Simulation summary

[a photodiode's simulation (drift-diffusion, with HSE06's gap and AMSET on r2SCAN's bands)] Ge₃O₃N₂ (Pbam, #55), wavelength: 248, thickness: 2000, diameter: 50, bias: 3, gap: HSE06, bands: semilocal: bandwidth (BW) as a photodiode = 4.79 GHz, quantum efficiency under 248 nm illumination = 100 %, bandwidth-efficiency product = 4.79 GHz, J_sat = 476.4 A/cm²
[a photodiode's simulation (drift-diffusion, with HSE06's gap and AMSET on r2SCAN's bands)] Na2Zn11Mo12O48 (P1): bandwidth (BW) as a photodiode = 0.08 GHz, bandwidth-efficiency product = 0.08 GHz, J_sat = 6.6 A/cm², quantum efficiency under 193 nm illumination = 100 %